Calculated properties

zinc-blende ZnSe by PBE+D3(BJ) -> unit-cell volume 180.4 Å³, number of atoms in the cell 8
w-BN [P6₃mc] by PBE -> unit-cell volume (4 atoms) 23.88 Å³
AuCuBa₂ [P6₃/mmc] by LDA -> unit-cell volume (8 atoms) 275.5 Å³
ordered Sr₀.₅Ca₀.₅AuP [Imm2] by MS-B86bl -> unit-cell volume 538.6 Å³, number of atoms in the cell 24, volume per atom 22.44 Å³
C₇H₃F₂N [P2₁/m] by SevenNet-l3i5+D3(BJ) (machine-learned potential) -> unit-cell volume 296.6 Å³, number of atoms in the cell 26
Cu₂PbS₂ [I4/mmm] by PET-OMat-S (machine-learned potential) -> unit-cell volume (Z = 2) 181.3 Å³
NaSbTe₂ [C2/c] by PBEsol -> unit-cell volume 493.0 Å³, number of atoms in the cell 16
jeppeite (Ti₆K₂O₁₃) by rVV10 -> unit-cell volume (Z = 2) 546.8 Å³